| Formula | Space group | Functional | Remark | Result |
|---|---|---|---|---|
| Si5GeSb8 | Pm | PET-OMAD-S (machine-learned potential) | - | unit cell volume 438.5 Å³; number of atoms in the cell 14 |
| KGeAsCl2 | P-6m2 | PET-OMat-S (machine-learned potential) | - | unit-cell volume 153.2 Å³; number of formula units Z 1 |
| Ir4YBiO12 | C2/m | hybrid DFT (HSE06) | doubtful: the cell isn't fully relaxed | cell volume V 453.6 Å³; number of formula units Z 2 |
| Mg2ZrIn5 | C222 | MACE-MPA-0 (machine-learned potential) | - | volume of the conventional unit cell (Z = 2) 376.3 Å³; volume per atom 23.52 Å³ |